Calculated properties

Na<sub>6</sub>MnI<sub>2</sub>Br<sub>6</sub> in Fm-3m | r²SCAN+U+rVV10 | principal EFG component V<sub>zz</sub> at the Br site: 6.71 ×10²¹ V/m² | bromine electric field gradient (EFG) asymmetry parameter: 0.00 | magnitude of the Br quadrupole coupling constant: 50.1 MHz | highest Br NQR frequency: 25.0 MHz
Ce<sub>2</sub>Rh<sub>3</sub>Be in R-3m | r²SCAN | principal EFG component V<sub>zz</sub> at the Rh site: 18.5 ×10²¹ V/m² | rhodium electric field gradient (EFG) asymmetry parameter: 0.50 | principal EFG component V<sub>zz</sub> at the Be site: -0.39 ×10²¹ V/m² | beryllium electric field gradient (EFG) asymmetry parameter: 0.00 | magnitude of the Be quadrupole coupling constant: 0.494 MHz | highest Be NQR frequency: 0.247 MHz
PtGaAl4 in I41/amd | r²SCAN | principal EFG component V<sub>zz</sub> at the Ga site: 0.69 ×10²¹ V/m² | gallium electric field gradient (EFG) asymmetry parameter: 0.00 | magnitude of the Ga quadrupole coupling constant: 2.86 MHz | highest Ga NQR frequency: 1.43 MHz | principal EFG component V<sub>zz</sub> at the Al site: -2.22 ×10²¹ V/m² | aluminum electric field gradient (EFG) asymmetry parameter: 0.79
Y<sub>6</sub>C<sub>2</sub>AsSe<sub>3</sub> in C2/m | r²SCAN | principal EFG component V<sub>zz</sub> at the C site: -0.42 ×10²¹ V/m² | carbon electric field gradient (EFG) asymmetry parameter: 0.31 | principal EFG component V<sub>zz</sub> at the As site: -1.43 ×10²¹ V/m² | arsenic electric field gradient (EFG) asymmetry parameter: 0.61 | magnitude of the As quadrupole coupling constant: 10.7 MHz | highest As NQR frequency: 5.68 MHz
Sr<sub>9</sub>Tl<sub>4</sub>H in I4/m | r²SCAN | principal EFG component V<sub>zz</sub> at the Tl site: -20.4 ×10²¹ V/m² | thallium electric field gradient (EFG) asymmetry parameter: 1 | principal EFG component V<sub>zz</sub> at the H site: 0.01 ×10²¹ V/m²
La4ZnGa2 in R-3m | r²SCAN | principal EFG component V<sub>zz</sub> at the Zn site: -0.53 ×10²¹ V/m² | zinc electric field gradient (EFG) asymmetry parameter: 0.00 | magnitude of the Zn quadrupole coupling constant: 1.57 MHz | highest Zn NQR frequency: 0.471 MHz | principal EFG component V<sub>zz</sub> at the Ga site: -0.15 ×10²¹ V/m² | gallium electric field gradient (EFG) asymmetry parameter: 0.00
K<sub>2</sub>SnTe<sub>2</sub>S in C2/m | r²SCAN+rVV10 | principal EFG component V<sub>zz</sub> at the Sn site: -11.3 ×10²¹ V/m² | tin electric field gradient (EFG) asymmetry parameter: 0.86 | principal EFG component V<sub>zz</sub> at the S site: 15.1 ×10²¹ V/m² | sulfur electric field gradient (EFG) asymmetry parameter: 0.10 | magnitude of the S quadrupole coupling constant: 25.3 MHz | highest S NQR frequency: 12.7 MHz
Co<sub>3</sub>Ga in P6<sub>3</sub>/mmc | r²SCAN | principal EFG component V<sub>zz</sub> at the Co site: -0.91 ×10²¹ V/m² | cobalt electric field gradient (EFG) asymmetry parameter: 0.97 | magnitude of the Co quadrupole coupling constant: 9.21 MHz | highest Co NQR frequency: 1.77 MHz | principal EFG component V<sub>zz</sub> at the Ga site: -0.59 ×10²¹ V/m² | gallium electric field gradient (EFG) asymmetry parameter: 0.00
SnRuS in P21/c | r²SCAN | principal EFG component V<sub>zz</sub> at the S site: 2.24 ×10²¹ V/m² | sulfur electric field gradient (EFG) asymmetry parameter: 0.23 | magnitude of the S quadrupole coupling constant: 3.75 MHz | highest S NQR frequency: 1.89 MHz
Sc<sub>3</sub>CoIn<sub>3</sub>Ge<sub>2</sub> in P-62m | r²SCAN | principal EFG component V<sub>zz</sub> at the Sc site: -0.72 ×10²¹ V/m² | scandium electric field gradient (EFG) asymmetry parameter: 0.72 | magnitude of the Sc quadrupole coupling constant: 3.84 MHz | highest Sc NQR frequency: 0.777 MHz | principal EFG component V<sub>zz</sub> at the Co site: 3.00 ×10²¹ V/m² | cobalt electric field gradient (EFG) asymmetry parameter: 0.00
C<sub>3</sub>H<sub>9</sub>AlO<sub>9</sub> in R-3 | r²SCAN+rVV10 | principal EFG component V<sub>zz</sub> at the Al site: -0.086 ×10²¹ V/m² | aluminum electric field gradient (EFG) asymmetry parameter: 0.00 | magnitude of the Al quadrupole coupling constant: 0.305 MHz | highest Al NQR frequency: 0.091 MHz | principal EFG component V<sub>zz</sub> at the C site: 4.35 ×10²¹ V/m² | carbon electric field gradient (EFG) asymmetry parameter: 0.56
VCuSn<sub>4</sub> in P4/mcc | r²SCAN | principal EFG component V<sub>zz</sub> at the V site: -4.12 ×10²¹ V/m² | vanadium electric field gradient (EFG) asymmetry parameter: 0.00 | magnitude of the V quadrupole coupling constant: 5.19 MHz | highest V NQR frequency: 1.11 MHz | principal EFG component V<sub>zz</sub> at the Cu site: -1.41 ×10²¹ V/m² | copper electric field gradient (EFG) asymmetry parameter: 0.00
Rb<sub>3</sub>ReH<sub>8</sub> in I-42m | r²SCAN | principal EFG component V<sub>zz</sub> at the Re site: 15.3 ×10²¹ V/m² | rhenium electric field gradient (EFG) asymmetry parameter: 0.00 | magnitude of the Re quadrupole coupling constant: 715 MHz | highest Re NQR frequency: 215 MHz
ScHf2Co3 in P-3m1 | r²SCAN | principal EFG component V<sub>zz</sub> at the Sc site: 0.08 ×10²¹ V/m² | scandium electric field gradient (EFG) asymmetry parameter: 0.00 | magnitude of the Sc quadrupole coupling constant: 0.405 MHz | highest Sc NQR frequency: 0.087 MHz
KTlGeSe<sub>3</sub> in C2/m | r²SCAN+rVV10 | principal EFG component V<sub>zz</sub> at the Ge site: -5.71 ×10²¹ V/m² | germanium electric field gradient (EFG) asymmetry parameter: 0.96 | magnitude of the Ge quadrupole coupling constant: 27.1 MHz | highest Ge NQR frequency: 4.15 MHz
TiCuZn2 in P4/mmm | r²SCAN | principal EFG component V<sub>zz</sub> at the Ti site: 1.51 ×10²¹ V/m² | titanium electric field gradient (EFG) asymmetry parameter: 0.00 | magnitude of the Ti quadrupole coupling constant: 9.04 MHz | highest Ti NQR frequency: 1.94 MHz | principal EFG component V<sub>zz</sub> at the Cu site: 0.59 ×10²¹ V/m² | copper electric field gradient (EFG) asymmetry parameter: 0.00